First-principles data

Pt5Zn2Al (space group No. 55); r2SCAN; interband ε2 (0.5 eV): 65; interband ε2 (0.75 eV): 49; interband ε2 (1 eV): 38; interband ε2 (1.25 eV): 44; interband ε2 (1.5 eV): 49; interband ε2 (2 eV): 24
Zr3RuGa3Ge2 (space group No. 189); r2SCAN; interband ε2 (3 eV): 23; interband ε2 (5 eV): 12
Mg3Ag4Al (space group R-3m); r2SCAN; interband ε2 (0.5 eV): 25; interband ε2 (0.75 eV): 13; interband ε2 (1 eV): 11; interband ε2 (1.25 eV): 7.8; interband ε2 (1.5 eV): 8.5; interband ε2 (2 eV): 22
Pd6Ag5Ga (space group No. 71); r2SCAN; interband ε2 (3 eV): 9.0; interband ε2 (5 eV): 4.6
Y3NiPd2In3 (space group P-62m); r2SCAN; interband ε2 (3 eV): 12; interband ε2 (5 eV): 6.8
Hf4Cu2S (space group C2/m); r2SCAN; interband ε2 (3 eV): 11; interband ε2 (5 eV): 8.6
La2ScPd4Sn3 (space group No. 115); r2SCAN; interband ε2 (3 eV): 9.5; interband ε2 (5 eV): 7.0
CaPd4 (space group No. 74); r2SCAN; interband ε2 (0.5 eV): 70; interband ε2 (0.75 eV): 50; interband ε2 (1 eV): 34; interband ε2 (1.25 eV): 22; interband ε2 (1.5 eV): 21; interband ε2 (2 eV): 18
YMg3Ru (space group No. 11); r2SCAN; interband ε2 (0.5 eV): 84; interband ε2 (0.75 eV): 69; interband ε2 (1 eV): 44; interband ε2 (1.25 eV): 29; interband ε2 (1.5 eV): 22; interband ε2 (2 eV): 16
Ca2PtBi (space group No. 123); r²SCAN+rVV10; interband ε2 (0.5 eV): 27; interband ε2 (0.75 eV): 14; interband ε2 (1 eV): 17; interband ε2 (1.25 eV): 12; interband ε2 (1.5 eV): 9.1; interband ε2 (2 eV): 12
Ta6MnAl (space group Pm-3); r2SCAN; interband ε2 (3 eV): 15; interband ε2 (5 eV): 11
Ag5GaAl (space group Cmcm); r2SCAN; interband ε2 (0.5 eV): 75; interband ε2 (0.75 eV): 64; interband ε2 (1 eV): 51; interband ε2 (1.25 eV): 32; interband ε2 (1.5 eV): 25; interband ε2 (2 eV): 17
YbZn2P2 (space group No. 164); r2SCAN; interband ε2 (3 eV): 10; interband ε2 (5 eV): 15
Zr4AgSi4 (space group C2/m); r2SCAN; interband ε2 (3 eV): 13; interband ε2 (5 eV): 11
IrPd2Zn8 (space group No. 71); r2SCAN; interband ε2 (3 eV): 12; interband ε2 (5 eV): 8.3
MgZrAs (space group No. 129); r2SCAN; interband ε2 (0.5 eV): 8.4; interband ε2 (0.75 eV): 8.2; interband ε2 (1 eV): 8.7; interband ε2 (1.25 eV): 10; interband ε2 (1.5 eV): 15; interband ε2 (2 eV): 12
LaRh3Pd2 (space group No. 191); r2SCAN; interband ε2 (0.5 eV): 106; interband ε2 (0.75 eV): 55; interband ε2 (1 eV): 38; interband ε2 (1.25 eV): 37; interband ε2 (1.5 eV): 34; interband ε2 (2 eV): 22
IrTe2S6 (space group No. 12); r²SCAN+rVV10; interband ε2 (3 eV): 12; interband ε2 (5 eV): 11
Pd6Zn5In (space group No. 65); r2SCAN; interband ε2 (3 eV): 8.7; interband ε2 (5 eV): 7.8
YPt2Ge2 (space group No. 129); r2SCAN; interband ε2 (0.5 eV): 49; interband ε2 (0.75 eV): 34; interband ε2 (1 eV): 28; interband ε2 (1.25 eV): 22; interband ε2 (1.5 eV): 18; interband ε2 (2 eV): 13
MnCuZn2 (space group No. 123); r2SCAN; interband ε2 (0.5 eV): 63; interband ε2 (0.75 eV): 56; interband ε2 (1 eV): 51; interband ε2 (1.25 eV): 26; interband ε2 (1.5 eV): 17; interband ε2 (2 eV): 11
Au6Zn8Ga (space group R-3); r2SCAN; interband ε2 (0.5 eV): 54; interband ε2 (0.75 eV): 31; interband ε2 (1 eV): 22; interband ε2 (1.25 eV): 16; interband ε2 (1.5 eV): 14; interband ε2 (2 eV): 22
BaGaSi (space group No. 187); r2SCAN; interband ε2 (3 eV): 11; interband ε2 (5 eV): 7.4
ScCoPdAl (space group No. 216); r2SCAN; interband ε2 (3 eV): 10; interband ε2 (5 eV): 10
Ag5In (space group C2/m); r2SCAN; interband ε2 (0.5 eV): 58; interband ε2 (0.75 eV): 40; interband ε2 (1 eV): 23; interband ε2 (1.25 eV): 11; interband ε2 (1.5 eV): 6.5; interband ε2 (2 eV): 4.8
V5CrAl2 (space group No. 139); r2SCAN; interband ε2 (0.5 eV): 14; interband ε2 (0.75 eV): 38; interband ε2 (1 eV): 53; interband ε2 (1.25 eV): 44; interband ε2 (1.5 eV): 38; interband ε2 (2 eV): 38
ordered Zr0.5Ti0.5N (space group No. 141); r2SCAN; interband ε2 (3 eV): 2.4; interband ε2 (5 eV): 6.5
Y4BSeS2 (space group No. 119); r2SCAN; interband ε2 (3 eV): 5.8; interband ε2 (5 eV): 5.4
Sc4Ag3 (space group I4/mmm); r2SCAN; interband ε2 (3 eV): 9.6; interband ε2 (5 eV): 5.7
HfPd3Au2 (space group No. 65); r2SCAN; interband ε2 (3 eV): 17; interband ε2 (5 eV): 8.6
Zr3AuAl3Si2 (space group P-62m); r2SCAN; interband ε2 (0.5 eV): 62; interband ε2 (0.75 eV): 39; interband ε2 (1 eV): 35; interband ε2 (1.25 eV): 35; interband ε2 (1.5 eV): 31; interband ε2 (2 eV): 24
Ir2InGa2 (space group No. 127); r2SCAN; interband ε2 (3 eV): 9.4; interband ε2 (5 eV): 11